DFT (r2SCAN) predicts that Ga5N2As2Sb (R3m) has a unit-cell volume (hexagonal axes, 30 atoms) of 572.7 Å³.

DFT (PBEsol) predicts that TiAlO3 (R3c, rhombohedral) has a unit-cell volume (hexagonal axes, 30 atoms) of 284.3 Å³.

BLYP predicts that Cs2RbInF6 (Fm-3m, cubic) has a unit-cell volume (40 atoms) of 895.9 Å³.

r2SCAN+D3(BJ) gives ordered Mg$_{0.5}$Cd$_{0.5}$Te (P3m1) a unit-cell volume of 135.1 Å³ and a number of atoms in the cell of 4.

DFT (r2SCAN) gives SrMoW$_5$S$_8$ (P1) a unit-cell volume (Z = 1) of 290.7 Å³ and a volume per atom of 19.38 Å³.

PET-OMat-S (machine-learned potential) gives Ca$_3$MgCu$_2$ (P4/mmm) a unit-cell volume of 151.7 Å³ and a number of formula units Z of 1.

DFT (PBE) predicts that InAl$_2$BN$_4$ (P3m1) has a unit-cell volume (Z = 1) of 85.96 Å³.

PET-OMat-S (machine-learned potential) gives PtPd$_3$Ni$_2$Si$_3$ (Amm2) a unit-cell volume of 242.0 Å³ and a number of atoms in the cell of 18.

DFT (r2SCAN) predicts that HgPbO$_3$ (R32) has a unit-cell volume (hexagonal axes, 30 atoms) of 439.4 Å³.

DFT (r2SCAN) gives Zr$_8$C$_3$N$_4$ (C2/m) a unit-cell volume of 400.2 Å³ and a number of formula units Z of 2.

EAM (force field) gives Pt$_7$Ag$_4$ (C2/m) a unit-cell volume (Z = 2) of 336.4 Å³.

rev-vdW-DF2 predicts that Nb$_7$Au (P4/mmm) has a unit-cell volume (8 atoms) of 143.7 Å³ and a volume per atom of 17.97 Å³.

MACE-MPA-0 (machine-learned potential) predicts that CsRhSe$_2$ (R$\bar{3}$m) has a unit-cell volume (hexagonal axes) of 313.3 Å³ and a number of atoms in the cell of 12.

HISS gives Ti$_3$MoC$_4$ (I4/mmm) a unit-cell volume of 157.0 Å³ and a number of formula units Z of 2.

DFT (r2SCAN) gives CrIr (Cmmm) a unit-cell volume (8 atoms) of 102.8 Å³.

DFT-LDA gives LiCa2Zn (Fm-3m) a unit-cell volume of 388.3 Å³ and a number of formula units Z of 4.